According to MGGAC, the Co<sub>Se</sub> defect in beta-InSe (space group P6<sub>3</sub>/mmc) (25% Co doping) has a computed energy gap between occupied and unoccupied states of 0.000 eV.

At the r2SCAN+rVV10 level, Ac<sub>4</sub>AlTe<sub>3</sub> (space group Pm-3m) shows an electron occupation of the 3p subshell per aluminum atom of 2.3, a centroid of the occupied Al 3p PDOS (E<sub>F</sub> = 0) of -1.02 eV, an electron occupation of the 6d subshell per actinium atom of 2.2, an electron occupation of the 5f subshell per actinium atom of 0.3, a centroid of the occupied Ac 5f PDOS (E<sub>F</sub> = 0) of -3.10 eV and an electron occupation of the 5s subshell per tellurium atom of 1.5.

According to DFT (r2SCAN), the (001) face of LaAg(SeO<sub>4</sub>)<sub>2</sub> (space group P-1) (terminated by O over O and O) has a height of occupied surface states above the valence-band maximum (VBM) of 0.40 eV and a tensile surface stress τ averaged over in-plane directions of 0.1 N/m.

According to r2SCAN+SOC, free carriers (electrons) in CsNiCl3-type CsCdBr<sub>3</sub> has a maximum PF/τ at 300 K with a Seebeck coefficient of at least 100 μV/K in magnitude of 2.5 ×10¹⁰ W/(m K² s), a maximum PF/τ at 600 K with a Seebeck coefficient of at least 100 μV/K in magnitude of 7.2 ×10¹⁰ W/(m K² s) and a maximum PF/τ at 900 K with a Seebeck coefficient of at least 100 μV/K in magnitude of 22 ×10¹⁰ W/(m K² s).

According to DFT-LDA, zinc blende Si<sub>0.5</sub>Ge<sub>0.5</sub> (+1% uniaxial strain parallel to [001]) has a m<sub>h</sub>* (harmonic average over directions) of 0.153 m₀, a ΔE vs. the undeformed cell of 0.719 meV per atom and a uniaxial tensile stress (negative in compression) of 1.142 GPa.

At the r2SCAN+rVV10 level, RbMg<sub>4</sub>AsP<sub>2</sub> (space group P4/mmm) shows an electron effective mass in the ab plane of 0.34 m₀ and an electron effective mass along c of 0.52 m₀.

According to DFT (r2SCAN), PdNb<sub>2</sub>O<sub>6</sub> (space group C2/c) has a square root of the per-axis mean-square displacement (MSD) of Pd at 0 K of 0.036 Å, a square root of the per-axis mean-square displacement (MSD) of Nb at 0 K of 0.033 Å and a square root of the per-axis mean-square displacement (MSD) of O at 0 K of 0.056 Å.

At the DFT (r2SCAN) level, Zn2O(TeO3) (space group P213) (temperature: 300) shows a maximum directional lattice thermal conductivity at 300 K from the Boltzmann transport equation with r2SCAN of 1.44 W/mK, an average lattice thermal conductivity κ<sub>L</sub> at 300 K without isotope scattering (Boltzmann transport equation, r2SCAN) of 1.44 W/mK, a four-phonon (4ph) share of scattering among the phonons responsible for heat transport at 300 K from the Peierls–Boltzmann equation in r2SCAN of 18.1 %, a phonon mean free path at 50% cumulative lattice thermal conductivity at 300 K (BTE, r2SCAN) of 24.3 nm, a BTE-calculated LTC along the a axis at 300 K using r2SCAN of 1.44 W/mK and a phonon thermal conductivity along b at 300 K from r²SCAN Boltzmann transport calculations of 1.44 W/mK.

At the DFT (r2SCAN) level, RbZn<sub>2</sub>F<sub>6</sub> (space group P-31m) shows an average net Bader charge per Rb atom of 0.94 e, an average net Bader charge per Zn atom of 1.63 e and an average net Bader charge per F atom of -0.70 e.

According to DFT (r2SCAN), Ac<sub>2</sub>BrF<sub>5</sub> (space group Immm) has a NN Ac–F separation of 2.35 Å and a NN Br–F separation of 3.42 Å.

At the DFT (PBEsol) level, Ti<sub>6</sub>AlSb (space group Pm-3) shows a ΔH<sub>f</sub> of -0.32 eV atom⁻¹.

At the DFT (r2SCAN) level, KBiTc<sub>2</sub>O<sub>6</sub> (space group R3) shows a mean atomic volume of 12.6 A^3/atom.